Computed values

1. Ti6CN5 (space group P-31m, no. 162): PET-MAD-S 1.6 (machine-learned potential) K0 256 GPa
2. Al3Be2As3Te2 (space group Imm2, no. 44): PBEsol K0 66 GPa
3. Nb5Mo4Rh (space group P4/mmm): r2SCAN K0 226 GPa
4. copper arsenide Cu4As (space group I4/m, no. 87): SOGGA11 K0 134 GPa
5. tungsten oxide WO3 (space group P4/nmm, no. 129): r2SCAN K0 166 GPa; vs lab value: WO3 (P21/c): bulk modulus 27 GPa
6. Mg-Rh-Pd-Zn compound MgRhPdZn (space group F-43m, no. 216): MACE-MPA-0 (machine-learned potential) K0 124 GPa
7. CuYCaTe2S (space group Cmcm, no. 63): r2SCAN K0 52 GPa
8. CsAs2Te4 (space group P-1, no. 2): r²SCAN+rVV10 K0 16 GPa
9. iridium germanide Ir3Ge (space group I4/mcm, no. 140): r2SCAN K0 303 GPa
10. LiGeBiSe3 (space group P3m1): PBEsol K0 45 GPa
11. Al2Ir2CoMnHf2 (space group P-4m2, no. 115): r2SCAN K0 175 GPa
12. RbRuF6 (space group R-3m): r2SCAN K0 19 GPa
13. Co-Hf-V compound Co4HfV3 (space group Im-3m, no. 229): PET-OMat-S (machine-learned potential) K0 177 GPa
14. strontium calcium copper silicide SrCaCu4Si4 (space group Cmmm, no. 65): PBEsol K0 99 GPa
15. iron aluminum oxide Fe3AlO6 (space group Ia-3, no. 206): r²SCAN+U K0 208 GPa
16. neodymium ruthenium germanide NdRuGe (space group P4/nmm, no. 129): r2SCAN K0 88 GPa